Simulation summary

formula & symmetry & method & remark & result \\
\hline
Au$_2$Rb$_2$SSe$_3$ & Amm2, No. 38 & PBEsol & - & unit cell volume 451.6 Å³; number of formula units Z 2 \\
GeHgSTe & P4/mmm, No. 123 & PBEsol & - & unit cell volume (4 atoms) 94.82 Å³ \\
Ag5(AsO4)F2 & Amm2 & r²SCAN & - & unit cell volume (Z = 2) 347.3 Å³ \\
CaB$_3$O$_3$(OH)$_5$·4H$_2$O & P2$_1$/c, No. 14 & RPBE & it relaxed far from the starting structure & unit cell volume (116 atoms) 1126 Å³ \\
BiMgO$_6$Sb & P4$_2$nm, No. 102 & r²SCAN & - & unit cell volume (Z = 2) 215.3 Å³ \\
FePdZr$_2$ & Fm$\bar{3}$m, No. 225 & r²SCAN & - & unit cell volume (16 atoms) 284.0 Å³; volume per atom 17.75 Å³ \\
CaAg2SiSe4 & I222 & PBEsol & - & unit cell volume 373.7 Å³; number of atoms in the cell 16 \\
CN$_2$O$_2$Y$_2$ & P6$_3$/mmc, No. 194 & PBEsol & - & unit cell volume (14 atoms) 191.3 Å³ \\
N$_2$TaV & P$\bar{6}$, No. 174 & r²SCAN & - & unit cell volume (Z = 3) 123.8 Å³ \\
C$_2$HfMo & R3m, No. 160 & r²SCAN & - & unit cell volume (hexagonal axes, 12 atoms) 136.9 Å³ \\
GeSe (germanium selenide) & R3m, No. 160 & r²SCAN & - & unit cell volume (hexagonal axes, Z = 3) 143.0 Å³ \\
In2Al2PAs3 & R3m & PET-OMat-S+D3(BJ) (machine-learned potential) & - & unit cell volume (hexagonal axes) 595.8 Å³; number of formula units Z 3 \\